DFT results

compound; symmetry; case; method; net magnetic moment [μB per atom]
ordered Mo₀.₅W₀.₅AlCo₂; Amm2, orthorhombic; -; DFT (PBEsol); 0.09
LiAu2F8; C2/m; -; r2SCAN+rVV10; 0.00
PdGeSb; Pbca, orthorhombic; -; r2SCAN+rVV10; 0.00
KLa₂MnO₅; Immm, orthorhombic; UUD spin structure; DFT (r2SCAN); 0.15